Simulation summary

DFT (r2SCAN) gives the (201) surface of Al₄LaC₃N (C2/m) (remark: on (201), C next to La, H to C and La) a barrier to splitting gaseous CH4 in r2SCAN of 0.58 eV, a barrier to splitting adsorbed CH4 in r2SCAN of 0.76 eV and a transition-state energy for splitting CH4 in r2SCAN of 0.58 eV.